- AgMg(110) in contact with N-terminated TaN(0001) (tungsten carbide type): r2SCAN+rVV10 (remark: this method failed its lab check) work of separation W_sep 3.30 J/m^2, work of adhesion W_ad (at most 2γ_metal) 2.18 J/m^2, contact angle θ 0 degrees
- Bi(0001) in contact with zircon-structured YVO4(110): r2SCAN+rVV10 (remark: this method failed a lab check: a work of adhesion's change between two substrates) work of separation W_sep 0.25 J/m^2, work of adhesion W_ad (at most 2γ_metal) 0.25 J/m^2, contact angle θ 101 degrees
- film of Fm-3m VH2(110) on Pm-3m SmRh(110): r2SCAN+rVV10 work of separation W_sep 2.30 J/m^2, smallest cross-interface atomic separation 1.77 Å, Φ(VH2) − Φ(SmRh) 0.402 eV
- film of Pm-3m ErMg(110) on P-3m1 Sb2Te(0001): r2SCAN+rVV10 work of separation W_sep 1.37 J/m^2, smallest cross-interface atomic separation 2.76 Å, Φ(ErMg) − Φ(Sb2Te) -0.612 eV
- film of C2/m TaSb2(10-1) on Pm-3m ScRh3(111): r2SCAN+rVV10 work of separation W_sep 2.44 J/m^2, smallest cross-interface atomic separation 2.49 Å, Φ(TaSb2) − Φ(ScRh3) 0.544 eV
- film of P63/mmc Ti3AlC2(0001) on Immm Sr2PdO3(001): r2SCAN+rVV10 (remark: this method failed a lab check: work of separation) work of separation W_sep 3.50 J/m^2
- Cmcm V2B3(010) on P63/mmc WSe2(0001): r2SCAN+rVV10 (remark: this method failed a lab check: work of separation) work of separation W_sep 1.57 J/m^2
- film of Fm-3m Pb(100) on Pnma Ca2Ge(001): r2SCAN+rVV10 (remark: this method failed a lab check: work of separation) work of separation W_sep 1.10 J/m^2
- film of I4/mmm Ba2ZrS4(001) on R-3m SrZrN2(10-14): r2SCAN+rVV10 work of separation W_sep 0.61 J/m^2, smallest cross-interface atomic separation 2.91 Å, dipole potential step across the interface 0.30 eV
- film of P63/mmc Ti2InN(0001) on I-42d AgAlS2(110): r2SCAN+rVV10 (remark: this method failed a lab check: work of separation) work of separation W_sep 2.75 J/m^2
- film of Pnnm PtGe2(110) on Pnma TiSi(110): r2SCAN+rVV10 work of separation W_sep 2.08 J/m^2, smallest cross-interface atomic separation 2.45 Å, Φ(PtGe2) − Φ(TiSi) 0.344 eV
- P-6m2 TaN(10-11) on Pnma Sn2S3(001): r2SCAN+rVV10 (remark: this method failed a lab check: work of separation) work of separation W_sep 3.15 J/m^2